DFT results

Sr2K2NiO2Te2 (space group I4/mmm); MACE-MPA-0 (machine-learned potential) (remark: not the ground state); elastic constant C44 11.51 GPa; Poisson's ratio (Hill average) 0.314; longitudinal speed of sound in a polycrystal 3.381 km/s; transverse speed of sound in a polycrystal 1.760 km/s; elastic Debye temperature 198.9 K
Co3Ni12Cu (space group P4/mmm); r2SCAN; magnetisation 0.98 T; spin polarisation at Fermi level -68 %
Dy2CuB8O16 (space group P21/c); r2SCAN; site moments without 4f moments (Cu) 0.71 μB
Na3SmBr6 (space group R-3), substitutional Hf impurity at the Sm site; HSE06 (remark: 4f levels left out); transition level above valence band (+1/0) 3.92 eV; transition level below conduction band (+1/0) 1.67 eV; transition level above valence band (0/-1) 5.45 eV; transition level below conduction band (0/-1) 0.13 eV
Fr6H2BrCl3 (space group Cm); r2SCAN; mean distance from Cl to its 6 nearest neighbours 3.569 Å; mean distance from Br to its 6 nearest neighbours 3.664 Å
Cu2CdGeTe4 (space group I-42m), conduction-band electrons; HSE06 with spin–orbit coupling; highest power factor over relaxation time (300 K) 4.5 ×10¹⁰ W/(m K² s); highest power factor over relaxation time (600 K) 12 ×10¹⁰ W/(m K² s); highest power factor over relaxation time (900 K) 21 ×10¹⁰ W/(m K² s)
Na3NiF6 (space group P21/c); r2SCAN+U; rms displacement at 298 K (F, a) 0.126 Å; rms displacement at 298 K (F, b) 0.122 Å; rms displacement at 298 K (F, c) 0.132 Å
CrTi2Te6 (space group P-3m1); r2SCAN+rVV10; quadrupole coupling size (Ti) 15.0 MHz; highest NQR line (Ti) 3.22 MHz
SrCeS3 (space group Pnma); r2SCAN; energy above hull 20 meV/atom; cohesive energy 5.13 eV/atom; density 4.36 g/cm³
TiRu6Ga5 (space group Cmmm); r2SCAN; resistivity times mean free path along worst axis 11.8 ×10⁻¹⁶ Ω m²
Ba2CuSn3 (space group Fmmm); r2SCAN; magnetic moment 0.00 μB/atom
I-42d ZnGeP2(110) on a Pm-3m Rb3AuO(110) substrate; r2SCAN+rVV10; work of separation 0.49 J/m²; shortest distance across 3.40 Å
Sr3PbS4 (space group P4/mmm); mBEEF; electron effective mass 0.25 m_e
Ni7PdSi8(-111) slab (space group P-1), NiPdSi2 termination above 2 Ni; r2SCAN; work function 4.60 eV
C11H8FeN4O7 (space group P-1); r2SCAN+rVV10; elastic constant (C24) -3.4 GPa; elastic constant (C25) 7.3 GPa; elastic constant (C26) -4.2 GPa; elastic constant (C34) 0.3 GPa; elastic constant (C35) 11.3 GPa; elastic constant (C36) 1.2 GPa
K3AuSn4 (space group Pmmn), neutral Sn vacancy (site 2 of 2), 32-atom cell, from the pure elements; HSE06 (remark: doubtful: it includes the strain energy of another functional's geometry); formation energy 1.60 eV
TlBiSe2 (space group R-3m); r2SCAN+rVV10; elastic constant (C11) 79.8 GPa; elastic constant (C12) 22.9 GPa; elastic constant (C13) 32.0 GPa; elastic constant (C33) 56.8 GPa; elastic constant (C44) 31.0 GPa; elastic constant (C14) 16.7 GPa
Cr3Ni (space group Cmmm); MS-PBEl (remark: doubtful: it includes the strain energy of another functional's geometry); formation energy 0.17 eV/atom
Ag5F (space group Cm); r2SCAN; unscreened plasma energy of free electrons 5.68 eV; least unscreened plasma energy over polarisations 4.46 eV; lowest plasmon 2.93 eV; interband onset 0.38 eV; width of clear window above plasmon 0.00 eV; plasmonic quality −ε1/ε2 at 633 nm 1.3
InAsTe3(001) slab (space group Cm), slab: large; the study of adsorption in HSE06 (starting from r2SCAN's structures) (remark: on one of two sides that nearly tie; at this coverage); adsorption energy of H by HSE06 -0.21 eV
amorphous Zr0.62Al0.16Ta0.14Y0.08O1.95; r2SCAN+rVV10 (remark: a learned potential made the glass); density 5.649 g/cm³; Young's modulus 146.581 GPa; mean coordination of the cations 6.157; mean bond length 2.088 Å; formation energy -3.526 eV/atom
K2Li2CeO4 (space group C2/m); r2SCAN shifted to the HSE06 gap; refractive index at long wavelengths 1.80; electronic permittivity 3.25; refractive index at 589 nm 1.84; birefringence at long wavelengths 0.102; birefringence at 589 nm 0.115; Abbe number 30
Ga2SeS (space group P3m1), +1% uniaxial strain along [1-100]; r2SCAN+D3(BJ); calculated band gap 1.67 eV
Y6CSe5 (space group C2/m); r2SCAN; unscreened plasma energy of free electrons 3.76 eV; least unscreened plasma energy over polarisations 3.57 eV; lowest plasmon 16.54 eV; plasmonic quality −ε1/ε2 at 633 nm 0.03; sunlight absorbed by an opaque piece 56 %; daylight through a 10 nm film 76 %